Calculated properties

Crystal & Symmetry & Functional & Result \\
\hline
TlFeSe$_{2}$ & C2/m, #12 & r2SCAN+rVV10 & root-mean-square displacement of Tl along one axis at 0 K 0.052 angstrom; root-mean-square displacement of Fe along one axis at 0 K 0.047 angstrom; root-mean-square displacement of Se along one axis at 0 K 0.050 angstrom \\
hexagonal CsNiF3 & P63/mmc & r2SCAN+U & root-mean-square displacement of Cs along one axis at 0 K 0.050 angstrom; root-mean-square displacement of Ni along one axis at 0 K 0.046 angstrom; root-mean-square displacement of F along one axis at 0 K 0.066 angstrom \\
ZnSnGe2O6 & C2/c & DFT-r2SCAN & root-mean-square displacement of Zn along one axis at 0 K 0.048 angstrom; root-mean-square displacement of Sn along one axis at 0 K 0.040 angstrom; root-mean-square displacement of Ge along one axis at 0 K 0.037 angstrom; root-mean-square displacement of O along one axis at 0 K 0.065 angstrom \\
InV(PO$_{4}$)$_{2}$ & C2/m, #12 & r2SCAN+U & root-mean-square displacement of In along one axis at 0 K 0.035 angstrom; root-mean-square displacement of V along one axis at 0 K 0.038 angstrom; root-mean-square displacement of P along one axis at 0 K 0.038 angstrom; root-mean-square displacement of O along one axis at 0 K 0.055 angstrom \\
Nd2NiMnO6 & P21/c & r2SCAN+U & root-mean-square displacement of Nd along one axis at 0 K 0.032 angstrom; root-mean-square displacement of Ni along one axis at 0 K 0.037 angstrom; root-mean-square displacement of Mn along one axis at 0 K 0.033 angstrom; root-mean-square displacement of O along one axis at 0 K 0.055 angstrom \\
AgCuCr$_{4}$Se$_{8}$ & F-43m, #216 & DFT-r2SCAN & root-mean-square displacement of Ag along one axis at 0 K 0.043 angstrom; root-mean-square displacement of Cu along one axis at 0 K 0.048 angstrom; root-mean-square displacement of Cr along one axis at 0 K 0.045 angstrom; root-mean-square displacement of Se along one axis at 0 K 0.041 angstrom \\
perovskite CsCaH$_{3}$ & - & DFT-r2SCAN & root-mean-square displacement of Cs along one axis at 0 K 0.047 angstrom; root-mean-square displacement of Ca along one axis at 0 K 0.054 angstrom; root-mean-square displacement of H along one axis at 0 K 0.163 angstrom \\
MgHgTe$_{2}$ & I-42d, #122 & r2SCAN+rVV10 & root-mean-square displacement of Mg along one axis at 0 K 0.064 angstrom; root-mean-square displacement of Hg along one axis at 0 K 0.048 angstrom; root-mean-square displacement of Te along one axis at 0 K 0.044 angstrom \\